Computed values

crystal; space group; method; result
Ba2Al2Se5; P-3m1; r2SCAN+D3(BJ); volume 30.2 Å³/atom
RbLi(BH4)2; Cmc21; DFT-r2SCAN; "field gradient Vzz (Rb) 0.46 ×10²¹ V/m²; field gradient's asymmetry (Rb) 0.03; quadrupole coupling size (Rb) 1.48 MHz; highest NQR line (Rb) 0.739 MHz; field gradient Vzz (Li) 0.044 ×10²¹ V/m²; field gradient's asymmetry (Li) 0.96"
AgCu2PS4; Pmn21, orthorhombic; DFT-HSE06; volume 18.9 Å³/atom
YB6; Pm-3m, cubic; DFT-PBEsol; density of states within about 0.2 eV of the Fermi level 0.121 states/eV per atom